Calculated properties

compound  symmetry  case  method  remark  heat of solution from its element [eV]
orthorhombic SrRh2Ga2  Fddd, orthorhombic  dilute Y dopant  DFT (r2SCAN)  it replaces Sr; with a chemical potential of -0.93 eV for the replaced atom  -0.83
orthorhombic nickel monoboride (NiB)  Cmcm, orthorhombic  dilute Cu dopant  DFT (r2SCAN)  it replaces Ni; with a chemical potential of -0.49 eV for the replaced atom  0.84
Ba2Ir3O9  I23  dilute Co solute  DFT (r2SCAN)  it replaces Ir; with a chemical potential of -0.7 eV for the replaced atom  -1.07
Cu2ZnGeTe4  I-42m  dilute Si solute  r²SCAN+rVV10  it replaces Ge; with a chemical potential of -0.14 eV for the replaced atom  -0.15
orthorhombic dinickel silicide  -  dilute Mo dopant  DFT (r2SCAN)  it replaces Ni; with a chemical potential of -0.64 eV for the replaced atom  0.32
tetragonal FePd2  I4/mmm, tetragonal  dilute Ge dopant  DFT (r2SCAN)  it replaces Fe; with a chemical potential of -0.19 eV for the replaced atom  -0.93